Simulation summary

According to HSE12, niobium gallium carbide MAX phase in #194 has a unit cell volume (Z = 2) of 113.9 Å³ and a volume per atom of 14.23 Å³.
According to HSE06, AgAuCdGeTe4 in I-4 has a unit cell volume of 512.6 Å³, a number of formula units Z of 2 and a volume per atom of 32.04 Å³.
According to r2SCAN+rVV10, IrO(AsO4) in Pnna has a cell volume of 874.7 Å³ and a number of formula units Z of 8.
At the r2SCAN+rVV10 level, InCu3Cs2S4 in #21 shows a unit cell volume (20 atoms) of 453.0 Å³.
At the AM05 level, GaYSr in #129 shows a unit cell volume of 187.5 Å³ and a number of formula units Z of 2.
At the PBEsol level, GaNbO4 (gallium niobate) in #12 shows a cell volume (24 atoms) of 298.8 Å³ and a volume per atom of 12.45 Å³.
According to r2SCAN, antiperovskite Sc3InC in Pm-3m has a unit cell volume of 93.75 Å³, a number of atoms in the cell of 5 and a volume per atom of 18.75 Å³.
According to r2SCAN, WTi in #11 has a unit cell volume of 193.6 Å³, a number of atoms in the cell of 12 and a volume per atom of 16.13 Å³.
At the PBEsol level, Ru3FeCo4 in #229 shows a volume of the unit cell of 191.9 Å³ and a number of formula units Z of 2.
According to revTPSS, CuAu-ordered Ga2PAs in #115 has a cell volume V of 86.17 Å³ and a number of formula units Z of 1.
According to PET-OMat-S (machine-learned potential), Hf4Mo3 in C2/m has a conventional cell volume (14 atoms) of 265.8 Å³.
According to r2SCAN+U+rVV10, VWO5 in C2/m has a cell volume of 355.6 Å³ and a number of atoms in the cell of 28.
At the HSE06+D3 level, chalcopyrite silver gallium sulfide shows a unit-cell volume of 333.6 Å³ and a number of formula units Z of 4.
According to r2SCAN, Sn6Ag3As in #160 has a unit cell volume (hexagonal axes) of 847.8 Å³ and a number of atoms in the cell of 30.
According to LDA, SnCd2Se3 in I4/mmm has a volume of the unit cell of 275.7 Å³ and a number of atoms in the cell of 12.
According to PBEsol+D3(BJ), BiSbSeTe2 in #160 has a conventional cell volume (hexagonal axes, Z = 3) of 446.5 Å³ and a volume per atom of 29.76 Å³.
At the r2SCAN+rVV10 level, Pt4Zr2HfGe4 in #71 shows a unit cell volume of 373.6 Å³ and a number of formula units Z of 2.
According to SCAN, SnSi4Ge5 in #119 has a unit cell volume of 452.9 Å³, a number of formula units Z of 2 and a volume per atom of 22.64 Å³.
According to SevenNet-0 (machine-learned potential), AlLaZnIn2 in I4mm has a unit cell volume (10 atoms) of 237.9 Å³ and a volume per atom of 23.79 Å³.
According to r2SCAN+rVV10, ZrMg2I6 in #156 has a cell volume V (Z = 1) of 296.0 Å³.
According to r2SCAN, ThCu2Rb2S4 in #12 has a unit cell volume of 439.7 Å³ and a number of atoms in the cell of 18.
At the PBEsol+D3(BJ) level, Sr2Ca2AsBiO in I4mm shows a volume of the unit cell of 350.4 Å³ and a number of formula units Z of 2.
According to r2SCAN, SrTiNb2N5 in Cmcm has a unit cell volume (36 atoms) of 477.0 Å³.
At the r2SCAN level, RuNbTi3 in #160 shows a unit-cell volume (hexagonal axes) of 241.7 Å³ and a number of atoms in the cell of 15.